* Os4 P3 Pd2 in I4/mmm: r2SCAN unit cell volume 263.7 Å³, number of formula units Z 2
* LuInTeSe in Cm: r2SCAN unit cell volume 760.3 Å³, number of atoms in the cell 24, volume per atom 31.68 Å³